Calculations on Fr2TlGaCl6 (Fm-3m) (on the lattice of Fr2TlInCl6) with PET-MAD-S 1.6+D3(BJ) (machine-learned potential) yield a lowest Γ-point phonon frequency excluding acoustic modes (imaginary reported as negative) of 32.20 cm-1.
Calculations on Mg2HgZn2Te5 (R3m) with DFT-r2SCAN yield a lowest Γ-point phonon frequency excluding acoustic modes (imaginary reported as negative) of 17.87 cm-1, an average κ_L at 300 K of 2.416 W m-1 K-1, a basal-plane (⊥ c) lattice thermal conductivity at T = 300 K of 3.177 W m-1 K-1 and an average κ_L at 300 K (isotopically pure) of 2.479 W m-1 K-1.